compound	symmetry	functional	result
orthorhombic Bi1 Ga1 O3	Pcca	r²SCAN	unit cell volume (Z = 4) 278.4 Å³
monoclinic gold trichloride	P2_1/c	rev-vdW-DF2	unit cell volume 421.6 Å³; number of formula units Z 4; volume per atom 26.35 Å³